compound  space group  theory  result
Y3Ni  No. 63  DFT (r2SCAN)  share of sunlight that a flat surface absorbs 46 %; plasmonic quality −ε1/ε2 at 633 nm 0.00; reflectance at 633 nm 50 %; transmittance of daylight through a film 10 nm thick 29 %; contrast of the reflectance between polarisations at 633 nm 5 points; ratio of the second-greatest to the greatest of the three principal plasma energies 0.76
Nb2Se  No. 12  DFT (r2SCAN)  share of sunlight that a flat surface absorbs 43 %; transmittance of daylight through a film 200 nm thick 0.0 %; reflectance at 633 nm 53 %; plasmonic quality −ε1/ε2 at 633 nm 0.00; contrast of the reflectance between polarisations at 633 nm 4 points
Li2HgIn2  No. 139  r²SCAN+rVV10  share of sunlight that a flat surface absorbs 20 %; plasmonic quality −ε1/ε2 at 633 nm 1.14; reflectance at 633 nm 79 %; transmittance of daylight through a film 10 nm thick 16 %; contrast of the reflectance between polarisations at 633 nm 9 points; ratio of the second-greatest to the greatest of the three principal plasma energies 1
MgPdAs  No. 139  DFT (r2SCAN)  share of sunlight that a flat surface absorbs 46 %; plasmonic quality −ε1/ε2 at 633 nm 0.23; reflectance at 633 nm 48 %; transmittance of daylight through a film 10 nm thick 45 %; contrast of the reflectance between polarisations at 633 nm 11 points; ratio of the second-greatest to the greatest of the three principal plasma energies 1
LuZnSi  No. 187  r²SCAN+rVV10  share of sunlight that a flat surface absorbs 51 %; plasmonic quality −ε1/ε2 at 633 nm 0.00; reflectance at 633 nm 51 %; transmittance of daylight through a film 10 nm thick 26 %; contrast of the reflectance between polarisations at 633 nm 23 points
TaWB3  No. 63  DFT (r2SCAN)  share of sunlight that a flat surface absorbs 31 %; plasmonic quality −ε1/ε2 at 450 nm 0.49; reflectance at 450 nm 59 %; contrast of the reflectance between polarisations at 450 nm 6 points
Ti5MoAu2  No. 115  r²SCAN+rVV10  share of sunlight that a flat surface absorbs 35 %; plasmonic quality −ε1/ε2 at 633 nm 0.33; reflectance at 633 nm 65 %; transmittance of daylight through a film 10 nm thick 19 %; contrast of the reflectance between polarisations at 633 nm 4 points; mean ε2 of the transitions between bands from 800 to 2500 nm 58.8
CaAlSi  I41md  DFT (r2SCAN)  share of sunlight that a flat surface absorbs 54 %; plasmonic quality −ε1/ε2 at 555 nm 0.00; reflectance at 555 nm 39 %; transmittance of daylight through a film 10 nm thick 37 %; contrast of the reflectance between polarisations at 555 nm 0 points; ratio of the second-greatest to the greatest of the three principal plasma energies 1
ScNiC  No. 131  r²SCAN+rVV10  share of sunlight that a flat surface absorbs 50 %; plasmonic quality −ε1/ε2 at 633 nm 0.00; reflectance at 633 nm 50 %
alpha-titanium silicocarbide  -  DFT (r2SCAN)  share of sunlight that a flat surface absorbs 46 %; plasmonic quality −ε1/ε2 at 633 nm 0.00; reflectance at 633 nm 52 %; transmittance of daylight through a film 10 nm thick 22 %; contrast of the reflectance between polarisations at 633 nm 1 points
SrInSn2  P4/mmm  DFT (r2SCAN)  share of sunlight that a flat surface absorbs 20 %; plasmonic quality −ε1/ε2 at 532 nm 1.19; reflectance at 532 nm 75 %; transmittance of daylight through a film 10 nm thick 22 %; contrast of the reflectance between polarisations at 532 nm 14 points
Mg2AuIn  No. 216  DFT (r2SCAN)  share of sunlight that a flat surface absorbs 25 %; plasmonic quality −ε1/ε2 at 633 nm 0.70; reflectance at 633 nm 77 %; transmittance of daylight through a film 10 nm thick 12 %